DFT results

Crystal; Space group; Functional; Electron density-of-states effective mass [m0]; CB effective density of states at room temperature [cm^-3]; Spacing of the two lowest CBs [eV]; mh* [m0]; Valence band DOS mass [m0]; Effective DOS Nv (T = 300 K) [cm^-3]
NaCaPaO4; Imma; r2SCAN; 9.6; 7.4e+20; 0.18; 3.9; 5.8; 3.5e+20
Rb3Tl2Br9; P-3m1, no. 164; r²SCAN+rVV10; 0.16; 1.5e+18; 2.58; 1.8; 5.8; 3.5e+20
HoSeF; Pnma, no. 62; r2SCAN; 4.4; 2.3e+20; 0.00; 0.80; 1.1; 2.8e+19
C17H16O5; P-1, no. 2; r²SCAN+rVV10; 14; 1.4e+21; 0.20; 22; 9.5; 7.4e+20
K2Zn2O3; C2/m; r2SCAN; 0.35; 5.3e+18; 3.35; 2.1; 4.0; 2e+20
MgIn2Te2Se2; C2; r²SCAN+rVV10; 0.19; 2.1e+18; 0.80; 0.47; 1.3; 3.6e+19
C6H11NO3S; C2, no. 5; r²SCAN+rVV10; 3.1; 1.3e+20; 0.35; 14; 8.3; 6e+20
Zn3Ga2Se6; R3, no. 146; r2SCAN; 0.18; 2e+18; 0.91; 0.90; 2.1; 7.8e+19